Simulation summary

| formula | symmetry | system | method | remark | result |
|---|---|---|---|---|---|
| Cs2NaSnSb2 | Ibam | - | r2SCAN+rVV10 | - | DOS at EF 0.23 per eV per atom |
| orthorhombic Mg14AlCrO16 | Pmmm, No. 47 | - | r2SCAN+U | - | computed Eg 0.19 eV |
| monoclinic Y3VO5(OH)3 | P2_1/m, No. 11 | - | r2SCAN+U | - | 300 K effective density of valence-band states NV 1.2e+21 cm^-3; E(VB) − E(VB−1) in the spin channel of the valence-band maximum 0.00 eV; E_VBM − E_VBM(opposite spin) 1.92 eV |
| cubic Ti3TaN4 | Pm-3m, No. 221 | (310) slab | r2SCAN+rVV10 | - | surface energy σ 2.31 J/m^2 |
| Pd2Ge on ZnTe(001) | - | - | DFT-r2SCAN | - | interface energy 0.96 J/m^2 |
| cubic Ti7TaC8 | Fm-3m, No. 225 | at 300 K | DFT-r2SCAN | - | median mean free path of heat-carrying phonons 93 nm; thermal-conductivity-weighted median phonon group velocity 4.7 km s⁻¹; median phonon lifetime (heat-carrying modes) 19 ps |
| trigonal CoPt | P-3m1, No. 164 | - | EAM (force field) | - | lowest ω_opt(Γ) (< 0 if imaginary) 61.97 1/cm |
| pyrite-type palladium diarsenide | - | electrons | r2SCAN+SOC | The undoped crystal's own electrons and holes change the coefficient by 10 μV/K or more up to 10²¹ per cm³ at 300 K, up to 10²¹ at 600 K and up to 10²¹ at 900 K, and the second set's often at heavier doping and lower temperature too. Those values, of which some even have their sign reversed, hang on the overlap, and on giving electrons and holes the same relaxation time. r2SCAN can close a real gap. HSE06 gives these bands no gap | Seebeck coefficient at 900 K and a carrier concentration of 1e+18 cm⁻³ 25 uV/K; Seebeck coefficient at 900 K and a carrier concentration of 1e+19 cm⁻³ 24 uV/K; Seebeck coefficient at 900 K and a carrier concentration of 1e+20 cm⁻³ 19 uV/K; Seebeck coefficient at 900 K and a carrier concentration of 1e+21 cm⁻³ -31 uV/K |